Within BEEF-vdW, Pt2Ni9Ge (I4/mmm) (I4/mmm order with 67% unlike pairs) (remark: doubtful: it includes the strain energy of another functional's geometry) is found to have an energy relative to the P4/mmm order of 0.565 meV/atom.